DFT results

NaS in C2/m, monoclinic by hybrid DFT (HSE06) => volume of the conventional unit cell 169.6 Å³, number of atoms in the cell 8